SrZn2P2 [I4/mmm]; TM; cell volume V (Z = 2) 193.8 Å³
RuB [P63/mmc]; DFT-PBEsol; volume of the unit cell 39.97 Å³; number of atoms in the cell 4
BaPdSn3 [I4mm]; DFT (r2SCAN); volume of the conventional unit cell (10 atoms) 273.2 Å³; volume per atom 27.32 Å³
Al2AsN [Pmn21]; SevenNet-l3i5 (machine-learned potential); conventional cell volume 124.7 Å³; number of atoms in the cell 8; volume per atom 15.58 Å³